DFT results

Ti-Hf-Sn compound Ti$_2$HfSn [Cmcm] / optB88-vdW / DOS near E$_F$ (about ±0.2 eV) 0.756 states/eV per atom